DFT results

Formula, Symmetry, Functional, Superconducting gap [meV], London penetration depth [nm], Coherence length [nm], Sommerfeld coefficient with phonon enhancement [mJ/(K² mol of formula units)], States of both spins at Fermi level [per eV per atom], Plasma energy [eV]
Y4Ga6Al7, Im-3m, r2SCAN, 0.063, 55, 1500, 19, 0.34, 4.3